First-principles data

crystal; space group; case; method; calculated energy gap [eV]; measured
Sc₂S₂Te; Immm; -; optB88-vdW; 0.8; -
ScTi₂Mn₉; R3̄m; -; DFT-r2SCAN; 0.0; -
EuGe(PO₄)₂; C2/m; -; DFT-HSE06; 2.7; -
CdZnS2; R3m; +3% shear strain between [0001] and [11-20]; HISS; 2.9; -
Mg2KInS4; I-42m; -; HISS; 3.9; -
YScAs₂; R3̄m; -; DFT-HSE06; 0.0; -
TlFe₂AuBr₈; P1̄; -; r2SCAN+U+rVV10; 1.8; -
Cd4Ge3SiP8; P-4; -; G0W0 with spin-orbit coupling; 1.9; -
Ba₂MnS₄; I4/mmm; -; DFT-HSE06; 0.0; -
C; R3̄m; under +3.6% shear between [11̄00] and [112̄0]; DFT-HSE06; 0.0; unstrained C (diamond, Fd-3m): band gap 5.5 eV (300 K)
CsTl₂In₃F₁₂; R3̄m; -; DFT-HSE06; 5.3; -
Ti₃TaN₂; Cmcm; -; DFT-HSE06; 0.0; -